Q: What does DFT (r2SCAN) give for CrCoPt2 in P4/mmm?
A: The mean on site force constant (Cr) is 148 N/m, the mean on site force constant (Co) is 128 N/m and the mean on site force constant (Pt) is 194 N/m.

Q: What does DFT (r2SCAN) give for Ni₁₄TiZn in P4/mmm?
A: The log moment slope with log volume is 1.18 and the hydrostatic bulk modulus is 206 GPa.

Task: estimate the SCAN+rVV10 result for MnNaSe₂ in I-4m2.
Answer: density of states within about 0.2 eV of the Fermi level 0.344 states/eV per atom, mean Fermi velocity 4.119 10⁵ m/s, spin polarisation near the Fermi level 99.98 % and largest spin moment on one atom 4.024 μB

Task: estimate the DFT (r2SCAN) result for AuGeY in P6₃mc.
Answer: cohesive energy 4.72 eV per atom

Q: What does r2SCAN+rVV10 shifted to the HSE06 gap give for C6H6N2O5 in P-1?
A: The refractive index at 589 nm (at 42° from c) is 1.47, the refractive index at 589 nm (at 35° from b) is 1.86 and the refractive index at 589 nm (at 29° from a) is 1.93.

Task: estimate the DFT (r2SCAN) result for Ba₂F₁₈Mg₇ in P-1.
Answer: shear modulus 41.8 GPa, Young's modulus 107 GPa, Poisson ratio 0.27, density 3.98 g/cm³, hydrostatic bulk modulus 77.9 GPa and universal anisotropy index 0.18

Q: What does DFT (r2SCAN) give for MnPd3Au in C2/c?
A: The elastic constant (C11) is 248 GPa, the elastic constant (C12) is 126 GPa, the elastic constant (C13) is 108 GPa, the elastic constant (C22) is 242 GPa, the elastic constant (C23) is 113 GPa and the elastic constant (C33) is 257 GPa.

Task: estimate the DFT (r2SCAN) result for Ag3AsS4 in I-42m.
Answer: mean Bader basin volume (Ag) 22.2 Å³, mean Bader basin volume (As) 15.0 Å³ and mean Bader basin volume (S) 25.1 Å³

Task: estimate the r2SCAN+rVV10 shifted to the HSE06 gap result for CdCl₆CsTb in P312 (remark: 4f levels left out).
Answer: onset of direct absorption at 1 per μm 5.83 eV, calculated onset above band gap 0.17 eV, onset of direct absorption at 10 per μm 6.21 eV, direct absorption at 589 nm 0.00 per μm and efficiency of an ideal solar cell 0.5 μm thick by direct absorption 0.0 %

Q: What does hybrid DFT (HSE06) give for Mg3BiSb in P-1?
A: The calculated least direct gap is 1.31 eV, the calculated band gap with spin-orbit coupling is 0.91 eV and the calculated least direct gap with spin-orbit coupling is 0.91 eV.

Task: estimate the DFT (PBEsol) result for an iron-for-cobalt substitution (Fe_{Co}) in CoScSi₂Ti in C2/m (1/6 substitution).
Answer: density of states within about 0.4 eV of the Fermi level 0.649 states/eV per atom

Task: estimate the r2SCAN+rVV10 result for BaCdISb in R-3m.
Answer: electron effective mass 0.11 m_e